First-principles data

At the PBEsol+SOC level, CoNi (space group P$\bar{6}$m2) shows a magnetic moment per atom of 1.16 Bohr magnetons per atom. In the lab, Co0.5Ni0.5 (alloy, fcc, Fm-3m) shows a saturation moment per atom of 1.173 μB (298 K).
At the r2SCAN+rVV10 level, C$_{21}$H$_{16}$O$_{3}$ (space group P2$_{1}$) shows a volume per atom of 8.8 Å3/atom.